We ran DFT-r2SCAN on PuB2 [P6/mmm] and found that its ε′(633 nm) is -0.99 and its imaginary part of the relative permittivity at 633 nm is 22.
We ran DFT-r2SCAN on alpha-Pt2Si and found that its ε′(633 nm) is -6.5 and its imaginary part of the relative permittivity at 633 nm is 18.
We ran DFT-r2SCAN on WPd9Cu2 [P4/mmm] and found that its ε′(633 nm) is -11 and its imaginary part of the relative permittivity at 633 nm is 28.
When La2Ni3AgGe4 [P-4m2] is calculated with DFT-r2SCAN, the ε′(633 nm) is 1.2 and the imaginary part of the relative permittivity at 633 nm is 13.
We ran DFT-r2SCAN on TaAu8 [I4/mmm] and found that its ε′(633 nm) is -10 and its imaginary part of the relative permittivity at 633 nm is 14.
We ran DFT-r2SCAN on La12Ni6Ag [Im-3] and found that its ε′(633 nm) is -8.1 and its imaginary part of the relative permittivity at 633 nm is 17.
We ran DFT-r2SCAN on Y3PdGa3Si2 [P-62m] and found that its ε′(633 nm) is 5.4 and its imaginary part of the relative permittivity at 633 nm is 23.
We ran DFT-r2SCAN on HoPt2Si2 [P4/nmm] and found that its ε′(633 nm) is -2.3 and its imaginary part of the relative permittivity at 633 nm is 11.
When La3PdPt2In3 [P-62m] is calculated with DFT-r2SCAN, the ε′(633 nm) is -4.4 and the imaginary part of the relative permittivity at 633 nm is 19.
We ran DFT-r2SCAN on Pd5Au6Zn [Immm] and found that its ε′(633 nm) is -6.9 and its imaginary part of the relative permittivity at 633 nm is 17.
We ran DFT-r2SCAN on TmCuGe [P63/mmc] and found that its ε′(633 nm) is -4.2 and its imaginary part of the relative permittivity at 633 nm is 26.
When Ba2Ni4Ga3Sn [P-4m2] is calculated with DFT-r2SCAN, the ε′(633 nm) is -7.3 and the imaginary part of the relative permittivity at 633 nm is 14.
We ran DFT-r2SCAN on Ba3CaPd [Pm-3m] and found that its ε′(633 nm) is -6.7 and its imaginary part of the relative permittivity at 633 nm is 6.9.
We ran DFT-r2SCAN on Ni2InSn [Pmmn] and found that its ε′(633 nm) is -7.8 and its imaginary part of the relative permittivity at 633 nm is 11.
We ran DFT-r2SCAN on SrRhIn2Al2 [Pmma] and found that its ε′(633 nm) is 8.2 and its imaginary part of the relative permittivity at 633 nm is 29.
We ran DFT-r2SCAN on TbB4 [P4/mbm] and found that its ε′(633 nm) is 0.86 and its imaginary part of the relative permittivity at 633 nm is 7.7.